Calculated properties

La2Ti2O7 [P21], interstitial H, in the growth that favours it most by r2SCAN with HSE06 band edges (remark: further charges may be stable) -> energy of defect formation with the Fermi level at the gap centre 0.02 eV
ordered Mg0.125Zn0.875Se [F-43m] by ensemble Monte Carlo (on r2SCAN's valleys corrected by HSE06) -> drop in electron drift velocity from its peak to its value at twice the peak field 32 %, electron vd,max 1.85 10⁷ cm/s, electric field to reach 90% of the maximum electron drift velocity 27 kV/cm, longitudinal electron mobility (∥ E, Monte Carlo) 790 cm² V⁻¹ s⁻¹, field Ep at the maximum of the electron velocity-field characteristic 34 kV/cm, mean electron energy ⟨E⟩ (F = 100 kV/cm) 1.130 eV
LiS4TlY2 [Cmcm] by DFT-r2SCAN -> electric field gradient (EFG) Vzz at lithium nuclei -0.048 ×10²¹ V/m², ηQ(Li) 0.15, magnitude of the Li quadrupole coupling constant 0.046 MHz, highest zero-field quadrupole resonance frequency of the Li nuclei 0.023 MHz, electric field gradient (EFG) Vzz at thallium nuclei 10.3 ×10²¹ V/m², ηQ(Tl) 0.36
AgF6Sr [P-1] by DFT-r2SCAN -> G-modulus 24.1 GPa, Young's modulus 62.1 GPa, Poisson's ratio ν 0.29, D_calc 4.93 g/cm³, bulk modulus 45.8 GPa, elastic anisotropy index Aᵁ 1.8
CoSiZr4 [P4/mcc] by r2SCAN + spin-orbit coupling -> MAE per unit volume -0.78 MJ/m³, MCA energy -0.55 meV per magnetic atom
WSi2/GaP(100) interface by DFT-r2SCAN -> γ_int 1.85 J/m2
Mg5Te6Zn [P31m] by DFT-PBEsol -> average high-frequency dielectric constant 6.016, long-wavelength refractive index n∞ averaged over polarisation directions 2.453, signed birefringence (nε − nω) 0.025
monoclinic SrNb2O6(011) on top of monoclinic Ba2TiO4(001) by r2SCAN+rVV10 with HSE06 band edges -> VBO (SrNb2O6 relative to Ba2TiO4) -0.369 eV, CBO (SrNb2O6 relative to Ba2TiO4) -1.62 eV
molybdenum(III) chloride [P-31c], absolute temperature 600 K by r2SCAN+U+rVV10 -> median group velocity vg of the heat carriers in the direction of maximum thermal conductivity 1.7 km/s, median phonon lifetime (heat-carrying modes, κ_max direction) 4.1 ps
LaO10Pd4Y3 [Pm], -1.2% (001) biaxial strain by DFT-r2SCAN -> strain energy per atom 2.922 meV/atom, average in-plane normal stress (+ tensile, − compressive) -3.074 GPa
La2NiTe [R-3m] by r2SCAN+rVV10 -> La 5d PDOS per atom integrated over occupied states 2.1, barycentre of the filled part of the La 5d band referenced to the Fermi energy -2.15 eV, La 4f PDOS per atom integrated over occupied states 0.2, barycentre of the filled part of the La 4f band referenced to the Fermi energy -1.68 eV, Ni 3d PDOS per atom integrated over occupied states 8.9, barycentre of the filled part of the Ni 3d band referenced to the Fermi energy -1.95 eV
C12H16AgClN4O6 [P-421c] by DFT-HSE06 -> calculated minimum direct band gap 6.66 eV, calculated SOC-corrected band gap 6.59 eV
CuLaO2 [P63/mmc] by DFT-HSE06 -> E_f -2.49 eV atom⁻¹
Al3Cs2F12Li [R-3m], p-type carriers by r2SCAN + spin-orbit coupling (remark: The holes are so heavy that they may hop rather than move in bands, which the calculation assumes) -> thermopower S with 1e+18 carriers/cm³ at 900 K 927 uV/K, thermopower S with 1e+19 carriers/cm³ at 900 K 729 uV/K, thermopower S with 1e+20 carriers/cm³ at 900 K 530 uV/K, thermopower S with 1e+21 carriers/cm³ at 900 K 332 uV/K
Ga2AlN3 [Imm2] by r2SCAN, harmonic -> maximum phonon frequency (r2SCAN) 815 cm⁻¹, r2SCAN frequency of the softest cell-doubling mode (imaginary shown as negative) 111 cm⁻¹, r2SCAN ratio of the top to the bottom of the first phonon gap (1 if gapless) 1.16, r2SCAN harmonic volumetric specific heat at 298 K 2.492 MJ/(m³·K)
Na2NbO6U [P4mm] by r2SCAN+U -> E_above_hull 58 meV/atom, D_calc 5.54 g/cm³
K2Na2O4Th(001) slab [C2/m], slab thickness = 21.3 Å by rMS-RPBEl -> VBM depth below vacuum 2.40 eV
Ba2InAsS5 [Cmc21] by r2SCAN+rVV10 (remark: has imaginary modes) -> most imaginary phonon frequency -152 cm⁻¹, upper limit of the phonon spectrum 381 cm⁻¹, maximum ωLO(Γ) 381 cm⁻¹
BiIrZr [F-43m], p-type carriers by HSE06 + spin-orbit coupling -> thermopower S with 1e+18 carriers/cm³ at 300 K 478 uV/K, thermopower S with 1e+19 carriers/cm³ at 300 K 283 uV/K, thermopower S with 1e+20 carriers/cm³ at 300 K 116 uV/K, thermopower S with 1e+21 carriers/cm³ at 300 K 47 uV/K
Ca2N4PaPu [P2/m] by DFT-HSE06 -> calculated single-spin-channel band gap 2.51 eV
CdZnTe2 [P-4m2], Te on Zn's site by r2SCAN+rVV10 with HSE06 band edges (remark: further charges may be stable) -> zero-phonon line (ZPL) for hole capture at q = -2 1.21 eV, Franck-Condon shift dFC for capture of a hole by a center of charge -2 0.30 eV, average phonon energy ⟨ħω⟩ for hole trapping at a defect of charge -2 12 meV, lower limit on the Huang–Rhys factor for hole capture by a center of charge -2 24.6, classical barrier height Eb for nonradiative h⁺ capture at q = -2 0.68 eV, emission peak energy for radiative hole capture in charge state -2 0.91 eV
monoclinic As2Te3(100) on top of rhombohedral ZrCl2(0001) by r2SCAN+rVV10 -> work of interfacial separation 0.159 J/m2, shortest nearest-neighbor distance across the interface 3.49 Å, interface dipole potential 0.0760 eV
MgO2Sr [Pnma] by DFT-r2SCAN -> electron effective mass m* 0.39 m_e
C14H10N4 [P21/c] by r2SCAN+rVV10 -> electron effective mass mn* (density of states) 1.8 m_e, effective conduction band density of states (300 K) 6.3e+19 per cm³, CB1–CB2 separation 0.33 eV, effective mass of holes 7.5 m_e, DOS effective mass m*_DOS (holes) 5.8 m_e, 300 K effective density of valence-band states NV 3.5e+20 per cm³
Cl10Cs4Pb3 [I4/mmm] by r2SCAN shifted to the HSE06 gap + spin-orbit coupling -> calculated blueshift of the absorption onset from the bandgap 0.00 eV, E_onset (direct absorption, α = 10/μm) 3.34 eV, absorption coefficient at 589 nm from direct transitions 2.7 per μm, η_max of an ideal 0.5 μm thick solar cell (direct transitions only) 23.3 %
Ba5Bi2O2 [Cc], (100) surface by r2SCAN+rVV10 (remark: may be polar) -> surface energy γ 0.47 J/m2
AlGa4In [C2/m] by DFT-r2SCAN (remark: elastically unstable) -> D_calc 5.86 g/cm³
C2Hf4SZn [P-6m2] by DFT-r2SCAN -> ε2^inter(0.5 eV) 23, ε2^inter(0.75 eV) 18, ε2^inter(1 eV) 33, ε2^inter(1.25 eV) 27, ε2^inter(1.5 eV) 20, ε2^inter(2 eV) 14
Mg4RhSc5 [P4/mmm] by DFT-r2SCAN -> magnetic moment per atom 0.04 μ_B/atom
Zr5Ru4In [P4/mmm], -2.4% uniaxial strain along [100] by PET-OMAD-S (machine-learned potential) -> average volume per atom 17.7 Å³/atom
Li3S4Ta [P-43m] by PET-MAD-S 1.6 (machine-learned potential) -> softest optical mode frequency at q = 0 (negative if unstable) 73.75 cm⁻¹
ordered CuSe0.5S1.5 [Pm] by DFT-r2SCAN -> G-modulus 31.4 GPa, Young's modulus 83.4 GPa, Poisson's ratio ν 0.33, D_calc 4.87 g/cm³, bulk modulus 80.7 GPa, elastic anisotropy index Aᵁ 0.89